Computed values

| Compound | Space group | Method | Result |
|---|---|---|---|
| K2Li2HfTe4 | C2/m | HISS | average volume per atom 30.1 Å³ per atom |
| Sc2Pt3Ge2 | Pbam | r2SCAN | volume-normalized absorption cross section of a small nanosphere in water (400–700 nm) 11 μm²/μm³; volume-normalized absorption cross section of a small nanosphere in water (700–1350 nm) 3.2 μm²/μm³ |